Computed values

Calculations on Al$_{2}$Zn$_{3}$S$_{5}$Se [R3] with DFT-PBEsol yield a volume of the conventional unit cell (hexagonal axes) of 685.3 Å³, a number of atoms in the cell of 33 and a volume per atom of 20.77 Å³.
With DFT-r2SCAN, we obtain for AlRu$_{4}$Nb$_{3}$ [P4/mmm] a volume of the unit cell (Z = 1) of 121.8 Å³.
With PET-OMAD-S (machine-learned potential), we obtain for Hg$_{3}$BeTe$_{4}$ [P-43m] a unit-cell volume (8 atoms) of 247.6 Å³.
Calculations on Al$_{3}$GaSb$_{4}$ [Amm2] with DFT-r2SCAN yield a unit cell volume of 470.2 Å³ and a number of formula units Z of 2.